Simulation summary

We ran DFT (r2SCAN) on Y3MgAgAu2Ga2 [Amm2] and found that its field gradient Vzz (Mg) is 0.34 ×10²¹ V/m², its field gradient's asymmetry (Mg) is 0.45, its quadrupole coupling size (Mg) is 1.63 MHz, its highest NQR line (Mg) is 0.471 MHz, its field gradient Vzz (Ag) is -2.58 ×10²¹ V/m² and its field gradient's asymmetry (Ag) is 0.80. When Y3PdZn3Ge2 [P-62m] is calculated with DFT (r2SCAN), the field gradient Vzz (Zn) is -4.53 ×10²¹ V/m², the field gradient's asymmetry (Zn) is 0.47, the quadrupole coupling size (Zn) is 13.4 MHz, the highest NQR line (Zn) is 3.85 MHz, the field gradient Vzz (Ge) is -9.39 ×10²¹ V/m² and the field gradient's asymmetry (Ge) is 0.00.